Simulation summary

r²SCAN predicts that TiRhPtAl (I$\bar{4}$m2, no. 119) has an energy above hull (E$_{hull}$) of 16 meV atom⁻¹, a cohesive energy (E$_{coh}$) of 5.92 eV per atom, a DOS at E$_{F}$ of 0.22 per eV per atom, a bare Sommerfeld coefficient of 2.12 mJ/(mol K²), a density of 10.7 g/cm3 and a ΔE$_{f}$ with SOC of -1.062 eV per atom. r²SCAN predicts that RuAl$_{12}$ (Im$\bar{3}$, no. 204) has an energy above hull (E$_{hull}$) of 5 meV atom⁻¹, a cohesive energy (E$_{coh}$) of 3.98 eV per atom, a DOS at E$_{F}$ of 0.26 per eV per atom, a bare Sommerfeld coefficient of 7.9 mJ/(mol K²) and a density of 3.39 g/cm3. r2SCAN+rVV10 gives LaAc2ThP4 (P2/m) an energy above hull (E$_{hull}$) of 6 meV atom⁻¹, a cohesive energy (E$_{coh}$) of 5.83 eV per atom, a DOS at E$_{F}$ of 0.24 per eV per atom, a bare Sommerfeld coefficient of 4.48 mJ/(mol K²), a density of 6.93 g/cm3 and a ΔE$_{f}$ with SOC of -1.770 eV per atom. r²SCAN predicts that Sc$_{2}$HfRh$_{4}$Zn (R$\bar{3}$m, no. 166) has an energy above hull (E$_{hull}$) of 21 meV atom⁻¹, a cohesive energy (E$_{coh}$) of 5.67 eV per atom, a DOS at E$_{F}$ of 0.23 per eV per atom, a bare Sommerfeld coefficient of 4.32 mJ/(mol K²), a density of 9.78 g/cm3 and a ΔE$_{f}$ with SOC of -0.966 eV per atom. r²SCAN predicts that Ca$_{2}$Rh$_{2}$In$_{3}$Sn (Cm, no. 8) has an energy above hull (E$_{hull}$) of 0.0 meV atom⁻¹, a cohesive energy (E$_{coh}$) of 3.84 eV per atom, a DOS at E$_{F}$ of 0.48 per eV per atom, a bare Sommerfeld coefficient of 9.04 mJ/(mol K²), a density of 7.00 g/cm3 and a ΔE$_{f}$ with SOC of -0.654 eV per atom. r²SCAN predicts that Ba$_{4}$Au$_{2}$In (Cmmm, no. 65) has an energy above hull (E$_{hull}$) of 60 meV atom⁻¹, a cohesive energy (E$_{coh}$) of 3.06 eV per atom, a DOS at E$_{F}$ of 0.89 per eV per atom, a bare Sommerfeld coefficient of 14.63 mJ/(mol K²), a density of 6.51 g/cm3 and a ΔE$_{f}$ with SOC of -0.573 eV per atom. r²SCAN gives HfCo4Ge6 (I-42m) an energy above hull (E$_{hull}$) of 80 meV atom⁻¹, a cohesive energy (E$_{coh}$) of 4.57 eV per atom, a DOS at E$_{F}$ of 0.51 per eV per atom, a bare Sommerfeld coefficient of 13.2 mJ/(mol K²), a density of 8.77 g/cm3 and a ΔE$_{f}$ with SOC of -0.158 eV per atom. r²SCAN predicts that CaCuIn3 (I4mm) has an energy above hull (E$_{hull}$) of 45 meV atom⁻¹, a cohesive energy (E$_{coh}$) of 2.97 eV per atom, a DOS at E$_{F}$ of 0.39 per eV per atom, a bare Sommerfeld coefficient of 4.55 mJ/(mol K²) and a density of 6.29 g/cm3. r²SCAN predicts that Y3ScZn8 (R3m) has an energy above hull (E$_{hull}$) of 71 meV atom⁻¹, a cohesive energy (E$_{coh}$) of 2.72 eV per atom, a DOS at E$_{F}$ of 0.58 per eV per atom, a bare Sommerfeld coefficient of 16.4 mJ/(mol K²) and a density of 6.32 g/cm3. r²SCAN gives MgRuGa$_{2}$ (P2$_{1}$/c, no. 14) an energy above hull (E$_{hull}$) of 0.0 meV atom⁻¹, a cohesive energy (E$_{coh}$) of 3.79 eV per atom, a DOS at E$_{F}$ of 0.27 per eV per atom, a bare Sommerfeld coefficient of 2.56 mJ/(mol K²) and a density of 6.68 g/cm3. r²SCAN gives TiTa$_{3}$Nb (C2/m, no. 12) an energy above hull (E$_{hull}$) of 39 meV atom⁻¹, a cohesive energy (E$_{coh}$) of 6.96 eV per atom, a DOS at E$_{F}$ of 1.34 per eV per atom, a bare Sommerfeld coefficient of 15.85 mJ/(mol K²), a density of 12.74 g/cm3 and a ΔE$_{f}$ with SOC of 0.027 eV per atom. r²SCAN predicts that Ba$_{2}$SrAl$_{2}$Sn$_{2}$ (Immm, no. 71) has an energy above hull (E$_{hull}$) of 19 meV atom⁻¹, a cohesive energy (E$_{coh}$) of 3.41 eV per atom, a DOS at E$_{F}$ of 0.31 per eV per atom, a bare Sommerfeld coefficient of 5.18 mJ/(mol K²), a density of 4.46 g/cm3 and a ΔE$_{f}$ with SOC of -0.619 eV per atom. r²SCAN predicts that AgNiSe$_{3}$ (C2/m, no. 12) has an energy above hull (E$_{hull}$) of 57 meV atom⁻¹, a cohesive energy (E$_{coh}$) of 3.20 eV per atom, a DOS at E$_{F}$ of 0.13 per eV per atom, a bare Sommerfeld coefficient of 1.50 mJ/(mol K²) and a density of 6.61 g/cm3. r²SCAN predicts that Zr$_{2}$PtSi$_{2}$ (C2/m, no. 12) has an energy above hull (E$_{hull}$) of 40 meV atom⁻¹, a cohesive energy (E$_{coh}$) of 6.37 eV per atom, a DOS at E$_{F}$ of 0.46 per eV per atom, a bare Sommerfeld coefficient of 5.40 mJ/(mol K²), a density of 8.42 g/cm3 and a ΔE$_{f}$ with SOC of -1.088 eV per atom. r²SCAN predicts that Ca$_{2}$Pd$_{6}$Ge (R$\bar{3}$m, no. 166) has an energy above hull (E$_{hull}$) of 0.0 meV atom⁻¹, a cohesive energy (E$_{coh}$) of 4.33 eV per atom, a DOS at E$_{F}$ of 0.22 per eV per atom, a bare Sommerfeld coefficient of 4.68 mJ/(mol K²) and a density of 8.13 g/cm3. r2SCAN+rVV10 predicts that La$_{5}$Sn$_{2}$N$_{2}$ (P4/mmm, no. 123) has an energy above hull (E$_{hull}$) of 43 meV atom⁻¹, a cohesive energy (E$_{coh}$) of 5.37 eV per atom, a DOS at E$_{F}$ of 0.33 per eV per atom, a bare Sommerfeld coefficient of 7.02 mJ/(mol K²), a density of 6.35 g/cm3 and a ΔE$_{f}$ with SOC of -1.188 eV per atom.